Crystal; Case; Functional; Remark; Formation energy with respect to 1/2 O2 in the gas phase [eV]
HfO2 (hafnium dioxide); V_O^× center (on the site with bonds of Hf 2.03, Hf 2.14, Hf 2.14 Å), polar orthorhombic, charge state 0; CCSD(T) embedded in RPA+; this method missed its lab check; 7.08